With r2SCAN, we obtain for Ir-193 Moessbauer spectrometry of NiIrGa in C2/m an Ir Mössbauer shift δ (w.r.t. Ir metal) of -0.33 mm/s.
Calculations on the rhombohedral La4Ti3O12 (01-12)/tetragonal MgF2 (101) interface with r2SCAN+rVV10 yield an interface separation energy of 1.39 J/m², a shortest interatomic distance across the interface of 1.97 Å and an interface dipole of -3.01 eV.
With r2SCAN and r2SCAN+rVV10, we obtain for pyrite-type magnesium ditelluride in Pa-3 an electronic dielectric constant of 8.76, a phonon contribution to the static permittivity of 3.70, a RI of 2.96, a birefringence of 0.000, a sub-gap reflectivity R of 0.245 and a clamped-ion polarisability of 15.0 Å³ per formula unit.
With r2SCAN, we obtain for Y6PdAl2 in P4_2/mnm a lightness (L*) of 79, an a* of 0.00, a b* of 7 and a C* (CIELAB color) of 7.
With r2SCAN, we obtain for Sn-119 Moessbauer spectrometry of strontium tin oxide in P2_1/c a Sn isomer shift δ (vs. CaSnO3 or SnO2) of 0.25 mm/s, a Sn Mössbauer ΔE_Q of 1.28 mm/s, a principal component of the electric field gradient at the tin site of -14.4 ×10²¹ V/m² and a Sn quadrupolar asymmetry parameter η_Q of 0.66.
Calculations on ScBiSb2Se2Te4 in Pm (biaxially strained by +1% in the (010) plane) with PET-MAD-S 1.6+D3(BJ) (machine-learned potential) (remark: without LO-TO splitting) yield a highest Γ-point phonon frequency of 227 cm⁻¹.
With r2SCAN, we obtain for AuAl5S8 in F-43m (remark: signs depend on the cell's orientation) a piezoelectric modulus e14 of -0.13 C/m².
Calculations on triclinic HfZrO4 (101) [baddeleyite (-101)] on top of tetragonal BaTe2 (112) with r2SCAN+rVV10 with HSE06 band edges yield a valence band offset of HfZrO4 with respect to BaTe2 of -3.42 eV and a conduction band offset of HfZrO4 with respect to BaTe2 of 0.86 eV.
Calculations on TiTaMnCo in P4mm with r2SCAN yield a theoretical VBM–CBM gap of 0.00 eV.
Calculations on the Bi0.5La0.5ScO3–BaTi0.5Zr0.5O3 heterointerface, pseudomorphic on PrScO3(001) with a dielectric-dependent hybrid + SOC (remark: this method failed a lab check: barrier for electrons) yield a conduction band offset of BaTi0.5Zr0.5O3 with respect to Bi0.5La0.5ScO3 of -0.660 eV.
Calculations on a Cl_Se center in TlPt2Se3 in P-3m1 with r2SCAN with HSE06 band edges yield an unpaired electron number in the q = +1 state of 0.00, an unpaired electron number in the q = 0 state of 1 and an unpaired electron number in the q = -1 state of 0.00.
Calculations on SrNi(SeO4)2 in R-3 (at T = 300 K) with r2SCAN+U yield a phonon frequency below which 50% of the heat is carried for a grain size of 100 nm of 65 cm⁻¹ and a phonon frequency below which 90% of the heat is carried for a grain size of 100 nm of 221 cm⁻¹.
Calculations on SnMo(PO4)2 in C2/m with r2SCAN+U yield an electron effective mass along a of 5.5 m_e and an effective electron mass in the b direction of 13 m_e.
With r2SCAN, we obtain for HgZnS2 in I-42d an electronic dielectric constant of 7.03, a phonon contribution to the static permittivity of 7.59, a RI of 2.65, a birefringence of 0.042, a sub-gap reflectivity R of 0.205 and a clamped-ion polarisability of 14.3 Å³ per formula unit.
With r2SCAN, we obtain for Tl2Zr3OF12 in R-3m a formation enthalpy of -3.62 eV per atom.
Calculations on GaTa(PO4)2(SO4) in Cc with r2SCAN yield a RI for light linearly polarised in the direction θ = 16° (from z), φ = 180° (from x) of 1.680, a refractive index for polarisation parallel to the b-axis of 1.705 and a RI for light linearly polarised in the direction θ = 74° (from z), φ = 0° (from x) of 1.717.
Calculations on a (11-20)-oriented Ni2AgCuIn2 surface in P3m1 (6.5 Å thick layer) with PBEsol yield a DOS within ~0.2 eV of E_F of 0.608 states/eV per atom.
With r2SCAN+rVV10, we obtain for Na2RaCl4 in Cmcm a formation energy relative to the convex hull of 52 meV/atom, an atomization energy per atom of 3.76 eV per atom, a D_calc of 3.71 g/cm^3 and a heat of formation with spin-orbit effects included of -2.447 eV per atom.
Calculations on La2CuGa3 in P-6m2 with r2SCAN yield a principal component of the electric field gradient at the lanthanum site of -4.10 ×10²¹ V/m², a La quadrupolar asymmetry parameter η_Q of 0.00, an abs(C_Q) for La of 20.4 MHz, a highest-frequency La NQR line of 4.37 MHz, a principal component of the electric field gradient at the copper site of 8.58 ×10²¹ V/m² and a Cu quadrupolar asymmetry parameter η_Q of 0.00.
Calculations on calcium astatide in P-3m1 with r2SCAN+rVV10 yield a volume of 43.3 Å³/atom.
Calculations on ZnTaN2 in I4_1/amd with PET-MAD-S 1.6 (machine-learned potential) yield a wavenumber of the lowest-lying optical phonon at the Brillouin zone centre (negative if imaginary) of 84.07 cm⁻¹.
With r2SCAN with HSE06 band edges, we obtain for Zr5Si3 in contact with Si (111) (remark: this method failed its lab check) an n-SBH of 0.42 eV and a p-SBH of 0.70 eV.
Calculations on CuFeRh4Se8 in F-43m with r2SCAN yield a theoretical direct band gap deformation potential ∂E_g,dir/∂ln V of 1.20 eV, a normalized volume derivative of the magnetic moment, (V/M)(dM/dV) of 0.36 and a bulk modulus of 95.5 GPa.
Calculations on a (100)-oriented K2CdSnS4 surface in I-4 (10.9 Å thick layer) with HISS yield a surface electron affinity χ of 3.41 eV.
Calculations on a V_As center in As2Se2S in C2/m (4i Wyckoff site with reduced coordinates (0.11, 0, 0.42)) with r2SCAN+rVV10 with HSE06 band edges (remark: further charges may be stable) yield an E(+1/−3) - E_VBM of 0.43 eV and an E_CBM - E(+1/−3) of 0.68 eV.
Calculations on ZnIn2SnP4 in I-42m with r2SCAN + SOC yield an intrinsic thermopower at 600 K of -554 uV/K and an intrinsic thermopower at 900 K of -320 uV/K.
Calculations on PdAuIn in Imma with PBEsol (remark: without LO-TO splitting) yield a highest Γ-point phonon frequency of 221 cm⁻¹.
Calculations on MgSc2O4 in Imma with r2SCAN+rVV10 yield a D_calc of 3.61 g/cm^3, an energy relative to competing phases of 80 meV/atom and an atomization energy per atom of 6.67 eV per atom.
With r2SCAN, we obtain for KMgBr2Cl in P2_1/m a Fröhlich polaron binding energy E_p (hole) of 268 meV and a Fröhlich binding energy for electrons of 78 meV.
With r2SCAN, we obtain for Y4GaCTe in Cmcm a D(E_F) with spin-orbit interaction of 0.56 per eV per atom.
Calculations on α-ThSi2-type lanthanum disilicide in I4_1/amd with r2SCAN yield a DOS within ~0.2 eV of E_F of 0.434 states/eV per atom.
With r2SCAN, we obtain for tin triphosphide in R-3m a D(E_F) with spin-orbit interaction of 0.21 per eV per atom.